Calculated properties

[r2SCAN+rVV10 shifted to the HSE06 gap] Fr2MnTe2 (Ibam): refractive index na at 589 nm = 2.29, real part of the refractive index for E ∥ b at 589 nm = 2.31, refractive index along the c axis at 589 nm = 2.46